DFT results

Crystal & Space group & Method & Remark & Result \\
\hline
BeSiN$_2$ & No. 160 & r²SCAN & - & conventional cell volume (hexagonal axes) 100.8 Å³; number of atoms in the cell 12 \\
UPtSn & F-43m & HSE03 & - & unit cell volume (12 atoms) 295.8 Å³ \\
ordered SnSe$_{1.5}$S$_{0.5}$ & No. 166 & GGA-PBE & - & volume of the conventional unit cell (hexagonal axes, 36 atoms) 980.7 Å³ \\
LiSrBr$_3$ (lithium strontium bromide) & No. 63 & r2SCAN+rVV10 & - & unit-cell volume 525.4 Å³; number of formula units Z 4; volume per atom 26.27 Å³ \\
VFe$_5$AlSi$_3$ (vanadium iron aluminum silicide) & No. 160 & r²SCAN & - & volume of the conventional unit cell (hexagonal axes) 316.8 Å³; number of atoms in the cell 30; volume per atom 10.56 Å³ \\
Sc10Ag8TlCd & I4/mmm & vdW-DF2 & - & unit cell volume (Z = 2) 882.7 Å³ \\
KTaO$_3$ (potassium tantalum oxide) & No. 221 & GGA-PBE & - & unit cell volume 65.44 Å³; number of atoms in the cell 5 \\
MgSc$_2$In intermetallic & No. 12 & PET-MAD-S 1.6 (machine-learned potential) & - & volume of the unit cell (Z = 2) 180.3 Å³ \\
CuIn$_4$ intermetallic & No. 12 & PET-MAD-S 1.6 (machine-learned potential) & doubtful: it relaxed to a cell whose proportions differ from the given one's by over 8% & conventional cell volume (Z = 2) 227.0 Å³; volume per atom 22.70 Å³ \\
NbNi$_4$Ag intermetallic & No. 216 & PET-OMat-S (machine-learned potential) & - & unit cell volume (Z = 4) 306.3 Å³ \\
ordered MnSe$_{0.5}$Te$_{0.5}$ & No. 187 & MACE-MPA-0 (machine-learned potential) & - & conventional cell volume 87.10 Å³; number of atoms in the cell 4 \\
KAgHfTe$_3$ (potassium silver hafnium telluride) & No. 11 & r2SCAN+rVV10 & - & cell volume (Z = 2) 363.5 Å³ \\
PtNiSi2 & Pmc21 & MACE-MPA-0 (machine-learned potential) & - & unit cell volume (Z = 2) 109.7 Å³ \\
ZrTeFI & No. 6 & r2SCAN+D3(BJ) & - & conventional cell volume 201.8 Å³; number of atoms in the cell 8; volume per atom 25.23 Å³ \\
GaSeI & P21/m & LDA & - & volume of the unit cell (Z = 2) 180.0 Å³ \\
MnFeCo$_2$ intermetallic & No. 99 & MEAM (force field) & - & unit-cell volume 46.01 Å³; number of formula units Z 1 \\
P$_2$O$_3$ & No. 4 & HSE06+D3 & - & unit cell volume (50 atoms) 711.0 Å³; volume per atom 14.22 Å³ \\
Ta2CSeTe & P3m1 & vdW-DF-cx & - & conventional cell volume (Z = 1) 91.63 Å³; volume per atom 18.33 Å³ \\
Sr$_2$GeO$_4$ & No. 11 & GGA-PBEsol & - & cell volume 217.4 Å³; number of formula units Z 2 \\
Nb$_6$GaSn intermetallic & No. 200 & PET-MAD-S 1.6 (machine-learned potential) & - & unit-cell volume 144.3 Å³; number of formula units Z 1 \\
monoclinic NbWTe₄ & Cm, #8 & r2SCAN+rVV10 & - & volume of the conventional unit cell 315.9 Å³; number of atoms in the cell 12 \\
Sc3In2Al & P4/mmm & rMS-RPBEl & - & cell volume 130.2 Å³; number of atoms in the cell 6 \\
CsYCuBr$_5$ (cesium yttrium copper bromide) & No. 15 & r2SCAN+rVV10 & - & volume of the conventional unit cell (32 atoms) 1096 Å³ \\
Rb$_2$KPdF$_6$ (rubidium potassium palladium fluoride) & No. 87 & r²SCAN & - & unit-cell volume 358.2 Å³; number of formula units Z 2 \\